Task: estimate the r2SCAN meta-GGA result for BaCaAu [Pbca, No. 61].
Answer: barium 5p occupation number per atom 6.0, mean energy of the filled barium 5p states measured from the Fermi level -14.47 eV, gold 5d occupation number per atom 9.9 and mean energy of the filled gold 5d states measured from the Fermi level -4.79 eV